When Rh2MnSb (I4/mmm) is calculated with r²SCAN, the net magnetization is 1.1 μB/atom.

When O4SSn (Pnma) is calculated with r2SCAN+rVV10, the ratio of bulk modulus to shear modulus is 1.79, the longitudinal elastic wave velocity (vl) is 3.46 km s⁻¹, the transverse sound velocity is 1.96 km s⁻¹, the average acoustic velocity is 2.18 km s⁻¹, the Debye temperature θD is 270 K and the κph,min is 0.71 W m⁻¹ K⁻¹.

When AmFe2O5Ra (P4/nmm) is calculated with r2SCAN+U, the basal-plane hole effective mass is 18 m₀ and the hole effective mass along [001] is 41 m₀.

When a lead-for-indium substitution (6-fold site) in In3Pd2 (P-3m1) (11.1% Pb substitution) is calculated with r²SCAN (remark: doubtful: the k-mesh, or the interpolation on it, may be too coarse), the lattice parameter along the a axis is 4.600 Å and the c-axis length is 5.563 Å.

When Al2Mg2Se3Te2 (P-3m1) is calculated with PBEsol+D3(BJ) (remark: without LO-TO splitting), the highest optical phonon frequency at Γ is 475 cm^-1.

When Ta2Nb5Ni6 (R-3m) is calculated with r²SCAN, the optical reflectivity R at 450 nm is 58 %, the optical reflectivity R at 550 nm is 59 %, the optical reflectivity R at 633 nm is 59 % and the optical reflectivity R at 650 nm is 60 %.

When Mn3Ir (Pm-3m) is measured, a = 3.78 Å (L12 (AuCu3 type)). When L12 Mn3Ir (Pm-3m) is calculated with OFR2, the lattice parameter along the a axis is 3.660 Å.

When WZr (Imma) is calculated with r²SCAN, the net magnetization is 0.0 μB/atom.